DFT results

formula	space group	method	result
Sc-Cu-Zn-Ga compound ScCuZnGa	F$\bar{4}$3m	r²SCAN	unit-cell volume (16 atoms) 244.0 Å³; volume per atom 15.25 Å³
Ba-Mg-Ag-Au compound BaMgAg$_2$Au$_3$	C2	r2SCAN+SOC	unit cell volume (Z = 2) 297.2 Å³; volume per atom 21.23 Å³
Pd-Sn compound Pd$_2$Sn$_3$	P6$_3$/mmc	HSE06	unit cell volume 213.9 Å³; number of atoms in the cell 10
CoGaSn	F-43m	r²SCAN	volume of the conventional unit cell (Z = 4) 203.0 Å³; volume per atom 16.92 Å³
Cu$_2$SiSTeSe	P2$_1$	PET-MAD-S 1.6 (machine-learned potential)	cell volume V 253.4 Å³; number of atoms in the cell 12; volume per atom 21.12 Å³
Cu3Au3Sn2	R-3m	PBEsol	volume of the conventional unit cell (hexagonal axes, 24 atoms) 396.2 Å³
Ba$_2$InSbP	P2$_1$/m	PET-OMat-S (machine-learned potential)	cell volume V 370.6 Å³; number of atoms in the cell 10
VMoN2	P4/mmm	PBEsol	volume of the conventional unit cell 37.05 Å³; number of atoms in the cell 4
Fe-Co-Pd-Ni compound Fe$_4$CoPd$_2$Ni	P4mm	PET-OMat-S (machine-learned potential)	unit-cell volume 100.8 Å³; number of formula units Z 1
Ti$_3$N$_2$O$_3$	Cmcm	PBEsol	unit cell volume (32 atoms) 361.0 Å³
lithium carbide LiC$_9$	P6/mmm	r²SCAN	unit cell volume (40 atoms) 348.4 Å³
BaFeO$_2$H	P4/mmm	MACE-MPA-0 (machine-learned potential)	volume of the unit cell 64.43 Å³; number of atoms in the cell 5